Calculated properties

We ran r²SCAN+rVV10 on TlBaBiBr6 (P-31c) and found that its quadrupole coupling size (Br) is 159 MHz and its highest NQR line (Br) is 81.9 MHz.
We ran r2SCAN on the zirconium bismuth sulfide Zr2BiS (R3m) and found that its volume is 21.6 Å³ per atom.
We ran r2SCAN on a neutral Sb vacancy (site 2 of 6) in InGa7Sb8 (Pmm2) (32-atom cell) and found that its mean outward shift of the defect site's first shell of neighbours is -0.277 Å and its largest shift of a host atom is 1.225 Å.
We ran r2SCAN on Nb2TeO8 (C2/m) and found that its electrons per atom (filled shells, O 2p) is 4.9 and its band centre from the valence band top (filled shells, O 2p) is -2.04 eV.
We ran r2SCAN on the (100) surface of La2RhIn8 (P4/mmm) (ending in La2RhIn3 over 5 In) and found that its work function is 3.36 eV.
We ran r2SCAN on La2Pt4AgSn3 (P-4m2) and found that its density is 11.3 g/cm³.
We ran r2SCAN on intermetallic Hf2Pd3Au4 (C2/m) and found that its plasma frequency is 3.53 eV, its rms Fermi velocity is 5.32 ×10⁵ m/s, its resistivity times mean free path is 22.2 ×10⁻¹⁶ Ω m², its lowest plasma frequency is 3.12 eV, its highest plasma frequency is 4.01 eV and its resistivity times mean free path along best axis is 17.9 ×10⁻¹⁶ Ω m².
When the silver bismuth oxide Ag3Bi4O12 (Im-3) is calculated with r2SCAN, the states at the Fermi level is 0.24 per eV per atom.
When VRuP2 (Pmc21) is calculated with r2SCAN, the quadrupole coupling size (Ru) is 77.0 MHz and the highest NQR line (Ru) is 21.6 MHz.
We ran HSE06 on the (001) face of titanium tin oxide TiSn3O8 (Immm) (terminated by 2 O over TiSn3O4, from the bulk band edges) and found that its surface ionization energy is 8.58 eV.
When O vacancy in Tm6UO12 (R-3) (site 18f at 0.03 0.22 0.4) is calculated with r²SCAN with HSE06 band edges (remark: further charges may be stable; 4f levels left out), the transition level above valence band (+2/+1) is 2.25 eV and the transition level below conduction band (+2/+1) is 1.47 eV.
We ran HSE06 on a random alloy of In0.5Al1.5O3 (R-3c) and found that its computed band gap with spin-orbit coupling is 5.29 eV.
When the iron platinum germanide Fe5Pt6Ge (Immm) is calculated with r2SCAN, the field gradient Vzz (Ge) is 1.42 ×10²¹ V/m², the field gradient's asymmetry (Ge) is 0.55, the quadrupole coupling size (Ge) is 6.75 MHz and the highest NQR line (Ge) is 1.10 MHz.
When wurtzite GeSi (P63mc) is calculated with r²SCAN + spin-orbit coupling (remark: The undoped crystal's own electrons and holes change the coefficient by 10 μV/K or more up to 10¹⁸ per cm³ at 600 K and up to 10¹⁹ at 900 K, and the second set's often at heavier doping and lower temperature too. Those values, of which some even have their sign reversed, hang on the gap, and on giving electrons and holes the same relaxation time. r2SCAN usually makes a gap too narrow. HSE06 gives these bands a gap of 0.91 eV), the undoped Seebeck coefficient (600 K) is -221 μV/K and the undoped Seebeck coefficient (900 K) is -185 μV/K.
When positive charge carriers (holes) in intermetallic Li2AgSn2 (I41/amd) is calculated with r²SCAN + spin-orbit coupling (remark: The undoped crystal's own electrons and holes change the coefficient by 10 μV/K or more up to 10²¹ per cm³ at 300 K, up to 10²¹ at 600 K and up to 10²¹ at 900 K, and the second set's often at heavier doping and lower temperature too. Those values hang on the overlap, and on giving electrons and holes the same relaxation time. r2SCAN can close a real gap), the Seebeck coefficient at 600 K (doping 1e+18 per cm³) is 10 μV/K, the Seebeck coefficient at 600 K (doping 1e+19 per cm³) is 10 μV/K, the Seebeck coefficient at 600 K (doping 1e+20 per cm³) is 10 μV/K and the Seebeck coefficient at 600 K (doping 1e+21 per cm³) is 9 μV/K.
When a Nb6C5(110)/Ta3N5(001) junction is calculated with r²SCAN+rVV10, the shortest distance across is 2.08 Å and the interface dipole is 0.03 eV.
We ran r²SCAN with HSE06 band edges on substitutional Li on the Zn site in sodium zinc phosphide NaZnP (P4/nmm) and found that its transition level above valence band (0/-1) is 0.04 eV and its transition level below conduction band (0/-1) is 1.73 eV.
We ran HSE06 on BaEuAg2S2F2 (P4mm) and found that its computed least direct gap is 1.26 eV.
When a Ge-on-As antisite defect in chalcopyrite MgGeAs2 is calculated with DD-RSH-CAM, the zero phonon line (electron capture at charge 0) is 0.95 eV, the relaxation energy (electron capture at charge 0) is 0.23 eV, the mean phonon energy (electron capture at charge 0) is 28 meV, the lower bound on the Huang Rhys factor (electron capture at charge 0) is 8.3, the classical barrier to nonradiative capture (electron capture at charge 0) is 0.55 eV and the emission peak if radiative (electron capture at charge 0) is 0.71 eV.
When TeO2F2 (P4/mmm) is calculated with r²SCAN+rVV10 (remark: The exfoliation energy lies outside the usual range, so it may be wrong), the layer ionisation energy is 8.75 eV, the layer electron affinity is 7.48 eV, the layer thickness between outermost nuclei is 3.68 Å, the layer strain when freed is 0.0 %, the layer spacing in the crystal is 6.43 Å and the shortest contact between layers is 2.75 Å.
We ran r2SCAN on intermetallic LaIrGa (Pnma) and found that its states at the Fermi level is 0.62 per eV per atom.
We ran r2SCAN on the gallium aluminum arsenide GaAl2As3 (I-4m2) ((110) biaxial strain, ε = -2.4%) and found that its volume is 22.2 Å³ per atom.
When K12Ti12TeS29 (C2) is calculated with r²SCANh, the net moment is 0.00 μB per atom.
We ran r2SCAN on intermetallic ScRuSn (Cmcm) and found that its electrons per atom (filled shells, Sn 5p) is 2.9 and its band centre from the Fermi level (filled shells, Sn 5p) is -3.15 eV.
We ran the study of adsorption in HSE06 (starting from r²SCAN's structures) on the (001) face of barium niobium oxide Ba2NbO4 (I4/mmm) and found that its adsorption energy of H by HSE06 is -0.522 eV.
When TlIn4I5 (R-3m) is calculated with r²SCAN+rVV10, the energy above hull is 54 meV/atom, the cohesive energy is 2.53 eV/atom, the density is 5.26 g/cm³ and the formation energy with spin-orbit coupling is -0.478 eV/atom.
We ran r2SCAN on intermetallic YPt4Cu (F-43m) and found that its interband ε2 (3 eV) is 12 and its interband ε2 (5 eV) is 9.4.
When K2Mg3S4 (P2/c) is calculated with r²SCAN+rVV10 shifted to the HSE06 gap, the onset of direct absorption at 1 per μm is 4.39 eV, the computed onset above band gap is 0.17 eV, the onset of direct absorption at 10 per μm is 5.13 eV, the direct absorption at 589 nm is 0.00 per μm and the efficiency of an ideal solar cell 0.5 μm thick by direct absorption is 0.0 %.
We ran r²SCAN+U on the barium gadolinium nickel oxide BaGd2NiO5 (Immm) and found that its energy of formation is -3.06 eV per atom.
When the chromium tungsten fluoride CrWF7 (P21) is calculated with r²SCAN+U+rVV10, the volume is 13.2 Å³ per atom.
We ran r²SCAN+rVV10 on the rubidium barium oxide Rb2BaO2 (P21/c) and found that its energy above hull is 33 meV/atom, its cohesive energy is 3.69 eV/atom and its density is 4.51 g/cm³.
We ran HSE06 + spin-orbit coupling on delafossite CuInO2 (R-3m) and found that its undoped Seebeck coefficient with scattering by density of states (900 K) is -911 μV/K.